First-principles data

At the rVV10 level, Hf2Sn2Te5S3 (P1) shows a formation enthalpy of -0.65 eV/atom.
At the r²SCAN level, TiWRh₆ (P4/mmm, no. 123) shows a formation enthalpy of -0.50 eV/atom.
At the HSE level, BaCaScNbO₆ (R3, no. 146) shows a formation enthalpy of -3.26 eV/atom.
At the HSE level, YCr(BO₃)₂ (R3̄, no. 148) shows a formation enthalpy of -2.85 eV/atom.
According to r²SCAN+U, La₃YCu₂O₈ (P4mm, no. 99) has a formation enthalpy of -2.96 eV/atom.
At the r²SCAN level, BaPdGe (P2₁3, no. 198) shows a formation enthalpy of -0.82 eV/atom.
At the r²SCAN level, YFeSb2 (P4/nmm) shows a formation enthalpy of -0.59 eV/atom.
At the r²SCAN+D4 level, IrBi2 (P-1) shows a formation enthalpy of -0.02 eV/atom.